Calculated properties

Formula; Space group; Case; Method; Remark; Result; expt.
C₂₂H₁₄Br₂O₂; P1̄; -; r2SCAN+rVV10; -; "Br 4p orbital occupancy per atom 5.0; centre of gravity of the occupied Br 4p states with respect to the top of the valence band -3.24 eV"; -
SiCaAlON glass (30.6 at.% Si, 10.5 at.% Ca, 2.6 at.% Al, 18 at.% O and 38.3 at.% N); -; -; r2SCAN+rVV10; a learned potential made the glass; "harmonic heat capacity at 500 K 0.920 kJ/(kg K); harmonic heat capacity at 600 K 0.978 kJ/(kg K)"; -
RbNdTe2; R-3m; holes; r2SCAN + spin-orbit coupling; -; "absolute Seebeck coefficient S(T = 300 K) at doping level N = 1e+18 cm⁻³ 402 μV K⁻¹; absolute Seebeck coefficient S(T = 300 K) at doping level N = 1e+19 cm⁻³ 214 μV K⁻¹; absolute Seebeck coefficient S(T = 300 K) at doping level N = 1e+20 cm⁻³ 79 μV K⁻¹; absolute Seebeck coefficient S(T = 300 K) at doping level N = 1e+21 cm⁻³ 26 μV K⁻¹"; -
AgZn₂GaSe₄; Pm; conduction-band electrons; HSE06 + spin-orbit coupling; -; "absolute Seebeck coefficient S(T = 900 K) at doping level N = 1e+18 cm⁻³ -281 μV K⁻¹; absolute Seebeck coefficient S(T = 900 K) at doping level N = 1e+19 cm⁻³ -199 μV K⁻¹; absolute Seebeck coefficient S(T = 900 K) at doping level N = 1e+20 cm⁻³ -78 μV K⁻¹"; -
Ti₃VC₃; Cmcm; -; r²SCAN; -; electronic DOS at the Fermi energy 0.27 per eV per atom; -
Cu₂CdSnTe₂Se₂; Fmm2; conduction-band electrons; r2SCAN + spin-orbit coupling; The undoped crystal's own electrons and holes change the coefficient by 10 μV/K or more up to 10¹⁹ per cm³ at 300 K, up to 10¹⁹ at 600 K and up to 10²⁰ at 900 K, and the second set's often at heavier doping and lower temperature too. Those values hang on the overlap, and on giving electrons and holes the same relaxation time. r2SCAN can close a real gap. HSE06 gives these bands a gap of 0.39 eV; "peak thermoelectric power factor per relaxation time at 300 K 2.2 ×10¹⁰ W/(m K² s); peak thermoelectric power factor per relaxation time at 600 K 6.8 ×10¹⁰ W/(m K² s); peak thermoelectric power factor per relaxation time at 900 K 14 ×10¹⁰ W/(m K² s)"; -
Zn₂V₃O₈; P1; at T = 300 K; r2SCAN+U; -; "lattice thermal conductivity along the a axis within a single 100 nm grain 5.1 W/(m K); κL along b in a single 100 nm grain 3.8 W/(m K); lattice thermal conductivity along the c axis within a single 100 nm grain 5.2 W/(m K)"; -
Cu₁₀AlCo; P6̄2m; -; r²SCAN; doubtful; index of refraction at 589 nm 1.644; -
Ru(112̄0)/monolayer HfSe₂ contact; -; -; r2SCAN+rVV10; -; "work per unit area to rigidly separate the interface 2.208 J/m²; out-of-plane spacing between the 2D layer and the electrode 1.563 Å; contact work function 4.444 eV; vacuum-level shift ΔE_vac upon sheet adsorption 0.423 eV"; -
HfV₂C₂; R3̄m; uniaxial strain ∥ [112̄0]: +1.5%; r²SCAN; -; "lattice parameter c 21.48 Å; theoretical density 8.653 g cm⁻³; mean NN distance 2.081 Å; distance from vanadium to the closest atom in its first coordination shell 2.031 Å; maximum first-shell V–neighbour separation r_max 2.050 Å; mean ε_trans -0.314 %"; -
BaTh(PO₄)₂; C2/c; at T = 300 K; r²SCAN; -; "median heat-carrier MFP 7.8 nm; median group velocity of heat-carrying phonons 2.1 km/s; median phonon lifetime (heat-carrying modes) 4.1 ps"; -
Ba₂La₂O₅; P2₁/c; -; r2SCAN with the gap of HSE06, with independent particles; -; "largest principal static electronic refractive index n(0) 2.03; effective single-oscillator energy 9.3 eV"; -
LiSrP; P6₃/mmc; (101̄1) surface, terminated by a half layer of Sr, with Li beneath; r²SCAN; -; change in distance of the outermost Sr atoms from the slab midplane on relaxation -0.32 Å; -
Li2GaVO4; I-4; -; r²SCAN; -; enthalpy of formation -2.26 eV atom⁻¹; -
Cs3CdI5; Pnma; -; r2SCAN and r2SCAN+rVV10; -; "high-frequency dielectric constant ε∞ 3.23; ionic dielectric constant 3.16; optical refractive index 1.80; double refraction 0.021; normal-incidence reflectivity from ε∞ 0.081; high-frequency polarizability α∞ 43.8 Å³ per formula unit"; -
Se-Sb-Ge glass (39 at.% Sb and 21 at.% Ge, balance Se); -; -; r2SCAN+rVV10; a learned potential made the glass; mass per unit volume 5.34 g cm⁻³; -
Pd₃As₂S₈; P3̄m1; vacancy-mediated palladium self-diffusion, ion charge: 2, path: the easiest; r2SCAN+rVV10 on a learned potential's paths; -; diffusion barrier 1.40 eV; -
Y3Mg3PdCuZn; P-6; -; r²SCAN; -; "bandwidth of hyperbolic dispersion 0.00 eV; mean interband ε″ (800–2500 nm) 38"; -
Fe₅Ir₆Ga; Cmmm; -; r²SCAN; -; "Fe 3d orbital occupancy per atom 6.4; occupied Fe 3d band centre relative to EF -4.33 eV; Ir 5d orbital occupancy per atom 8.1; occupied Ir 5d band centre relative to EF -3.81 eV; Ga 4s orbital occupancy per atom 1.2; occupied Ga 4s band centre relative to EF -8.57 eV"; -
ordered InP₀.₇₅Sb₀.₂₅; Amm2; -; LC-ωPBE; -; calculated minimum direct band gap 4.936 eV; -
lead selenide; Cmcm; -; vdW-DF3-opt2; -; "theoretical density 8.33 g cm⁻³; E_hull (compound itself excluded from the hull) 45 meV per atom"; PbSe (NaCl type, Fm-3m): density 8.274 g/cm³ (300 K)
InIrSe₃; R3̄; (0001) surface, terminated by a half layer of In, with 3 Se beneath, from the bulk band edges; HSE; -; surface ionisation energy 5.17 eV; -
R-niobium pentoxide; -; holes; HSE06 + spin-orbit coupling; -; "peak thermoelectric power factor per relaxation time at 300 K 14 ×10¹⁰ W/(m K² s); peak thermoelectric power factor per relaxation time at 600 K 37 ×10¹⁰ W/(m K² s); peak thermoelectric power factor per relaxation time at 900 K 53 ×10¹⁰ W/(m K² s)"; -
ZnNi₄O₅; Immm; -; r2SCAN+U; -; "vibrational free energy at 50 K 58 meV per atom; vibrational free energy at 100 K 57 meV per atom; vibrational free energy at 200 K 49 meV per atom; vibrational free energy at 298 K 33 meV per atom; vibrational free energy at 600 K -54 meV per atom; vibrational free energy at 1000 K -227 meV per atom"; -
ordered InTe₀.₅Se₀.₅; P6₃mc; -; PET-MAD-S 1.6+D3(BJ) (machine-learned potential); -; "modulus of rigidity (Hill average) 13.91 GPa; VRH Young's modulus 35.49 GPa; C11 60.98 GPa; C12 20.01 GPa; C13 11.77 GPa; C33 37.77 GPa"; -
KCuZrSe₃; Cmcm; -; r²SCAN; -; "hole Fröhlich parameter αh 2.11; hole polaron stabilization energy 44 meV; hole polaron effective mass 0.74 m_e; average longitudinal optical (LO) phonon energy 21 meV"; -
Na₃InO₃; P2₁/c; -; r²SCAN; -; enthalpy of formation -1.60 eV atom⁻¹; -
Sc₃Rh₄Al; R3̄m; -; r²SCAN; -; electronic DOS at the Fermi energy 0.18 per eV per atom; -
Ag₆CoF₁₂; R3̄; -; r²SCAN; -; "local magnetic moment on Ag 0.31 μ_B; local magnetic moment on Co 0.09 μ_B"; -
TlSe₂Cl₆; C2/c; -; r2SCAN+rVV10; -; net spin moment with SOC 1.00 μB per formula unit; -
SrCo₂AsP; I4mm; -; r²SCAN; -; electronic DOS at the Fermi energy 0.50 per eV per atom; -
TiCo₅; P6̄2m; -; EAM (force field); -; cell volume per atom 12.1 Å^3/atom; -